Lu₄AlN₃ (space group P6₃/mmc, No. 194) | r2SCAN | volume of the unit cell: 252.6 Å³ | number of atoms in the cell: 16